First-principles data

[r2SCAN] Sr2Pd2Ag in C2/c, #15: interband ε2 (0.5 eV) = 40, interband ε2 (0.75 eV) = 36, interband ε2 (1 eV) = 22, interband ε2 (1.25 eV) = 19, interband ε2 (1.5 eV) = 15, interband ε2 (2 eV) = 12
[r2SCAN] Ca3PN in Pm-3m, #221: distance to the next valence band = 0.00 eV
[r²SCAN+rVV10] CuNb4Te2Se6 in C2/m, #12: mean Bader basin volume (Cu) = 11.5 Å³, mean Bader basin volume (Nb) = 14.6 Å³, mean Bader basin volume (Te) = 32.2 Å³, mean Bader basin volume (Se) = 25.2 Å³
[revPBE+D3] hexagonal Sc3In: net magnetic moment = 0.38 μB/atom; vs experiment: saturation moment per atom = 0.0413 μB
[PBEsol+DMFT] Ti6C2O in P42/mnm: largest lasting moment of a d shell in the paramagnet = 0.126 μB, largest instantaneous moment of a d shell = 1.591 μB, mass enhancement of the quasiparticles = 1.192
[r²SCAN+U] Zn3Mn2O7 in Cmc21: formation energy = -1.74 eV/atom
[PBEsol] LiCa2AgP2 in P-6m2, #187: density = 3.624 g/cm³, mean distance to the nearest neighbour = 2.668 Å, lattice constant a = 4.268 Å, lattice constant c = 7.461 Å, mean distance from the Ca site to its 12 nearest neighbours = 3.091 Å
[evGW0@PBEsol] ordered In0.2Ga0.8P0.2As0.8 in R3m, #160, at a pressure of 4 GPa: computed band gap = 1.30 eV
[MACE-MPA-0 (machine-learned potential)] CsPd2H in Fd-3m: lowest optical phonon at the zone centre (negative if imaginary) = 45.88 cm⁻¹
[r2SCAN] U2OsAl3 in P63/mmc: shear modulus = 71.5 GPa, Young's modulus = 177 GPa, Poisson ratio = 0.24, density = 11 g/cm³, hydrostatic bulk modulus = 111 GPa, universal anisotropy index = 0.16; vs experiment: density = 11.65 g/cm³ (MgZn2 type (C14), X-ray density)
[r2SCAN] Lu3Mg2MnS8 in R-3m, #166: states at the Fermi level per eV per atom of its element (Lu 5d) = 0.033, states at the Fermi level per eV per atom of its element (Lu 4f) = 0.002, states at the Fermi level per eV per atom of its element (Mn 3d) = 0.78, states at the Fermi level per eV per atom of its element (S 3p) = 0.22
[PBE0] magnesium hafnate (MgHfO3) in R3c, #161: computed least direct gap = 7.66 eV, computed band gap with spin-orbit coupling = 7.62 eV, density = 7.32 g/cm³, energy above competing phases = 30 meV/atom
[r²SCAN+rVV10] Rb2S3 in Cmc21: elastic constant (C11) = 33.9 GPa, elastic constant (C12) = 17.5 GPa, elastic constant (C13) = 11.4 GPa, elastic constant (C22) = 27.6 GPa, elastic constant (C23) = 12.5 GPa, elastic constant (C33) = 25.9 GPa
[HSE06] AlSb(110) on a ZnTe(110) substrate: valence offset (film less substrate) = 0.54 eV
[r2SCAN] Mn6Ga2CN in Fm-3m: mean Bader charge (Mn) = 0.72 e, mean Bader charge (Ga) = -0.51 e, mean Bader charge (C) = -1.64 e, mean Bader charge (N) = -1.68 e
[r2SCAN] Mg6PdGa3 in P21/m: field gradient Vzz (Pd) = 2.05 ×10²¹ V/m², field gradient's asymmetry (Pd) = 0.06, quadrupole coupling size (Pd) = 32.8 MHz, highest NQR line (Pd) = 9.83 MHz